Calculated properties

Within PBEsol+DMFT, CoBiS (space group Pmn21) is found to have a γ of 3.174 mJ/(mol K²).
Within r²SCAN, In₆Rh (space group P4/mmm) is found to have a hull distance of 82 meV atom⁻¹, a cohesive energy per atom of 2.98 eV per atom, a DOS at EF of 0.43 per eV per atom, a bare Sommerfeld coefficient of 7.00 mJ/(mol K²) and a ρ of 7.84 g cm⁻³.
Within r²SCAN, TaNb2W (space group P4/mmm) is found to have a hull distance of 41 meV atom⁻¹, a cohesive energy per atom of 7.21 eV per atom, a DOS at EF of 1.07 per eV per atom, a bare Sommerfeld coefficient of 10.08 mJ/(mol K²), a ρ of 13.13 g cm⁻³ and a DFT+SOC formation energy of -0.006 eV per atom.
Within a learned potential, harmonic, on a structure that the potential relaxed and DFT didn't, Cu₄Y₃Ba (space group Pmmm) (element: Ba) is found to have an upper-to-lower edge frequency ratio of the lowest phonon band gap (machine-learning potential, 1 if no gap) of 1.1, a zero-point vibrational energy (ZPVE) from a machine-learning interatomic potential of 21.8 meV atom⁻¹, a S_vib (298 K, MLIP) of 340.8 J/(mol K), a Ba-projected average phonon frequency ⟨ω⟩ (ML potential) of 59 cm⁻¹ and an rms displacement of Ba along one axis at 298 K from a machine-learned potential of 0.171 Å.
PbCu₂S₂Te (space group Imm2) (external pressure of 0.5 GPa) was studied in PBEsol+DMFT, where its γ equals 11.544 mJ/(mol K²).
VSnO₂ (space group C2/m) was studied in r2SCAN+U, where its constant-volume heat capacity (Cv, 50 K) equals 16.8 J/(mol K), its constant-volume heat capacity (Cv, 100 K) equals 37.2 J/(mol K), its constant-volume heat capacity (Cv, 200 K) equals 68.0 J/(mol K), its constant-volume heat capacity (Cv, 298 K) equals 82.4 J/(mol K), its constant-volume heat capacity (Cv, 600 K) equals 94.8 J/(mol K) and its constant-volume heat capacity (Cv, 1000 K) equals 98.0 J/(mol K).
mu-Co₇Nb₆ (space group R-3m) was studied in r²SCAN, where its phonon entropy at 50 K equals 25 J/(mol K), its phonon entropy at 100 K equals 113 J/(mol K), its phonon entropy at 200 K equals 278 J/(mol K), its phonon entropy at 298 K equals 395 J/(mol K), its phonon entropy at 600 K equals 614 J/(mol K) and its phonon entropy at 1000 K equals 777 J/(mol K).
Within r²SCAN, the Ni₃Ga₄-based alloy with site fractions of 12/24 Au on the Ni sublattice and 16/32 Zn on the Ga sublattice is found to have a (V_compound − V_elements)/V_elements of -4.67 %, a formation enthalpy of -0.254 eV/atom and an energy above competing phases of 0.062 eV/atom.
Within r²SCAN, Mg2ZnRuO6 (space group R3) is found to have a phonon entropy at 50 K of 8 J/(mol K), a phonon entropy at 100 K of 37 J/(mol K), a phonon entropy at 200 K of 110 J/(mol K), a phonon entropy at 298 K of 178 J/(mol K), a phonon entropy at 600 K of 328 J/(mol K) and a phonon entropy at 1000 K of 450 J/(mol K).
RuHfSc₄ (space group P4/mmm) was studied in r²SCAN, where its hull distance equals 79 meV atom⁻¹, its cohesive energy per atom equals 5.00 eV per atom, its DOS at EF equals 0.91 per eV per atom, its bare Sommerfeld coefficient equals 12.84 mJ/(mol K²), its ρ equals 5.80 g cm⁻³ and its DFT+SOC formation energy equals -0.211 eV per atom.
Y2MnIr3Ge4 (space group P-4m2) was studied in r²SCAN, where its hull distance equals 43 meV atom⁻¹, its cohesive energy per atom equals 5.60 eV per atom, its DOS at EF equals 0.51 per eV per atom, its bare Sommerfeld coefficient equals 12.1 mJ/(mol K²), its ρ equals 10.22 g cm⁻³ and its DFT+SOC formation energy equals -0.755 eV per atom.
Within r2SCAN, quasi-harmonic to first order, at constant pressure, with the electrons' part, if any, LaB₂C (space group R-3m) is found to have a heat capacity at constant pressure at room temperature (r2SCAN) of 68.4 J/(mol K).
Within r2SCAN+rVV10, Bi₈Ni₃Sr₄ (space group P-4m2) is found to have a hull distance of 94 meV atom⁻¹, a cohesive energy per atom of 3.35 eV per atom, a DOS at EF of 0.60 per eV per atom, a bare Sommerfeld coefficient of 21.3 mJ/(mol K²), a ρ of 8.41 g cm⁻³ and a DFT+SOC formation energy of -0.481 eV per atom.
Within PBEsol+DMFT, In₄Au₂Ni (space group R-3m) is found to have a γ of 7.469 mJ/(mol K²).
Within r²SCAN, AgCuB₂S₄ (space group I-4) is found to have an average linear CTE at room temperature of 8.833 ppm/K, a mode-averaged Grüneisen parameter at room temperature of 1.319, a Cp at room temperature of 161.28 J/(mol K) and an entropy at 298.15 K of 186.56 J/(mol K).
GaAuCu₂ (space group P4/mmm) was studied in r²SCAN, where its hull distance equals 31 meV atom⁻¹, its cohesive energy per atom equals 3.60 eV per atom, its DOS at EF equals 0.28 per eV per atom, its bare Sommerfeld coefficient equals 2.68 mJ/(mol K²), its ρ equals 11.82 g cm⁻³ and its DFT+SOC formation energy equals -0.102 eV per atom.
Within r²SCAN, AuCu₄Y₅ (space group P4/mmm) is found to have a hull distance of 27 meV atom⁻¹, a cohesive energy per atom of 4.32 eV per atom, a DOS at EF of 0.53 per eV per atom, a bare Sommerfeld coefficient of 12.4 mJ/(mol K²), a ρ of 6.99 g cm⁻³ and a DFT+SOC formation energy of -0.365 eV per atom.
glassy Cu₃₄Zr₂₃Fe₂₁P₂₂ was studied in r²SCAN (remark: a learned potential made the glass), where its phonon entropy Sph (T = 300 K) equals 3.79 k_B per atom and its zero-point vibrational energy (ZPVE) equals 35.6 meV atom⁻¹.
Ga₄Au₃Ca₂Ge (space group P-4m2) was studied in r²SCAN, where its hull distance equals 23 meV atom⁻¹, its cohesive energy per atom equals 3.51 eV per atom, its DOS at EF equals 0.36 per eV per atom, its bare Sommerfeld coefficient equals 8.5 mJ/(mol K²), its ρ equals 8.43 g cm⁻³ and its DFT+SOC formation energy equals -0.565 eV per atom.
Pt₃RhNb (space group Cmcm) was studied in r²SCAN, where its hull distance equals 5 meV atom⁻¹, its cohesive energy per atom equals 6.37 eV per atom, its DOS at EF equals 0.82 per eV per atom, its bare Sommerfeld coefficient equals 9.70 mJ/(mol K²), its ρ equals 16.99 g cm⁻³ and its DFT+SOC formation energy equals -0.577 eV per atom.
A film with its surfaces parallel to the (111) planes of Al₂Ti₆C (thickness t ≈ 14 Å (ordered-cell indices), In substitution at the outermost Al sites) was studied in PBEsol+DMFT, where its γ equals 36.207 mJ/(mol K²).
Within r²SCAN, Ti₄Sb₃ (space group I-43d) is found to have a hull distance of 30 meV atom⁻¹, a cohesive energy per atom of 4.30 eV per atom, a DOS at EF of 0.88 per eV per atom, a bare Sommerfeld coefficient of 14.56 mJ/(mol K²), a ρ of 6.73 g cm⁻³ and a DFT+SOC formation energy of -0.536 eV per atom.
Within r²SCAN, PtLa₃O₇ (space group Cmcm) is found to have a phonon entropy at 50 K of 28 J/(mol K), a phonon entropy at 100 K of 81 J/(mol K), a phonon entropy at 200 K of 185 J/(mol K), a phonon entropy at 298 K of 268 J/(mol K), a phonon entropy at 600 K of 441 J/(mol K) and a phonon entropy at 1000 K of 578 J/(mol K).
C6H6N4S2 (space group P21/c) was studied in r2SCAN+rVV10, where its constant-volume heat capacity (Cv, 50 K) equals 43 J/(mol K), its constant-volume heat capacity (Cv, 100 K) equals 81 J/(mol K), its constant-volume heat capacity (Cv, 200 K) equals 144 J/(mol K), its constant-volume heat capacity (Cv, 298 K) equals 198 J/(mol K), its constant-volume heat capacity (Cv, 600 K) equals 302 J/(mol K) and its constant-volume heat capacity (Cv, 1000 K) equals 364 J/(mol K).
Within r²SCAN, MnNbY₂Si₂ (space group P-4m2) is found to have a hull distance of 58 meV atom⁻¹, a cohesive energy per atom of 5.18 eV per atom, a DOS at EF of 0.46 per eV per atom, a bare Sommerfeld coefficient of 6.48 mJ/(mol K²) and a ρ of 5.27 g cm⁻³.
Within r2SCAN, harmonic, at constant volume, Er2PtAu (space group Pmc21) is found to have a molar heat capacity at constant volume at 298 K (harmonic, r²SCAN) of 98.0 J/(mol K).
Within r²SCAN, NiAl₃:Au (4 Au_Ni per 8 Ni sites) (remark: it fails the test of stability) is found to have a (V_compound − V_elements)/V_elements of 2.15 %, a formation enthalpy of -0.296 eV/atom and an energy above competing phases of 0.091 eV/atom.
Within r²SCAN, BaAg2VSeS3 (space group P1) is found to have a phonon entropy at 50 K of 64.0 J/(mol K), a phonon entropy at 100 K of 140.8 J/(mol K), a phonon entropy at 200 K of 249.6 J/(mol K), a phonon entropy at 298 K of 321.6 J/(mol K), a phonon entropy at 600 K of 456.8 J/(mol K) and a phonon entropy at 1000 K of 557.6 J/(mol K).
IrMg (space group Cmmm) was studied in r²SCAN, where its hull distance equals 92 meV atom⁻¹, its cohesive energy per atom equals 4.73 eV per atom, its DOS at EF equals 0.28 per eV per atom, its bare Sommerfeld coefficient equals 1.30 mJ/(mol K²), its ρ equals 11.92 g cm⁻³ and its DFT+SOC formation energy equals -0.293 eV per atom.
AuHf₂ (space group I4/mmm) was studied in r²SCAN, where its hull distance equals 0.0 meV atom⁻¹, its cohesive energy per atom equals 5.84 eV per atom, its DOS at EF equals 0.28 per eV per atom, its bare Sommerfeld coefficient equals 2.01 mJ/(mol K²), its ρ equals 15.11 g cm⁻³ and its DFT+SOC formation energy equals -0.478 eV per atom.
LaMgSn2 (space group I-42m) was studied in r²SCAN, where its hull distance equals 11 meV atom⁻¹, its cohesive energy per atom equals 3.67 eV per atom, its DOS at EF equals 0.16 per eV per atom, its bare Sommerfeld coefficient equals 1.56 mJ/(mol K²), its ρ equals 6.05 g cm⁻³ and its DFT+SOC formation energy equals -0.628 eV per atom.
vanadium monotelluride (VTe) (space group P4/nmm) was studied in r2SCAN+DMFT at 600 K with a fixed double counting, where its relative DMFT spectral weight of the magnetic ions at the poorer gap edge (taken as 0 for no gap or a gap set by a wide band) equals 0.00 % and its electronic heat capacity coefficient by DMFT equals 10.4 mJ/(mol K²).